Calculated properties

* Ag$_{4}$Cl$_{3}$Br in I-42m: GFN1-xTB (tight binding) bulk modulus 40 GPa
* Sc3Zr3RhTe2 in P-62m: r²SCAN calculated band gap with spin-orbit coupling 0.00 eV